Compound, Space group, Method, Result
tetragonal Ag1 Ba2 O5 Ta1, "I4/mmm, no. 139", r2SCAN, volume of the unit cell (36 atoms) 597.2 Å³
Zr6As2S, C2/m, r2SCAN, conventional cell volume 361.4 Å³; number of atoms in the cell 18; volume per atom 20.08 Å³
Ag2CuAsS4, Pc, r2SCAN, unit-cell volume (Z = 2) 336.0 Å³
CuTiSbTe2, P-3m1, r²SCAN+D4, cell volume 250.2 Å³; number of formula units Z 2
triclinic K1 La1 O6 Os1 Sc1, "P1, no. 1", r2SCAN, unit cell volume (10 atoms) 127.3 Å³
trigonal Hf1 S2 Se2 Zr1, "P-3m1, no. 164", vdW-DF, unit cell volume 158.2 Å³; number of formula units Z 1
rhombohedral F3 Ga1, "R-3c, no. 167", PBE, volume of the unit cell (hexagonal axes) 299.6 Å³; number of atoms in the cell 24; volume per atom 12.48 Å³
rhombohedral C6 La1 Mn12, "R-3m, no. 166", r2SCAN, "unit cell volume (hexagonal axes, Z = 3) 621.3 Å³"
trigonal Pb1 Se2 Te4 Zn5, "P3m1, no. 156", HSE06, cell volume V 350.8 Å³; number of atoms in the cell 12; volume per atom 29.23 Å³
monoclinic Ag4 Sb1 Sn1, "C2/m, no. 12", PET-OMAD-S (machine-learned potential), unit cell volume 236.9 Å³; number of formula units Z 2; volume per atom 19.74 Å³
trigonal Pt4 S3 Se7 Sn1, "P3m1, no. 156", r²SCAN+D3(BJ), volume of the unit cell (Z = 1) 317.8 Å³; volume per atom 21.19 Å³
β-GaS, "P6₃/mmc, no. 194", PBE+D3, unit cell volume (Z = 4) 172.4 Å³
orthorhombic Cu2 Nb1 Zr1, "Amm2, no. 38", r2SCAN, cell volume V 128.8 Å³; number of formula units Z 2
tetragonal Co2 Cu1 Fe2 Ni7, "P-4m2, no. 115", MACE-MPA-0 (machine-learned potential), volume of the unit cell 134.3 Å³; number of formula units Z 1
PbInBr3, Cmcm, r²SCAN+rVV10, unit cell volume (Z = 4) 673.8 Å³
rhombohedral Cl1 F1 K2, "R-3m, no. 166", PBEsol+D3, unit cell volume (hexagonal axes) 282.7 Å³; number of atoms in the cell 12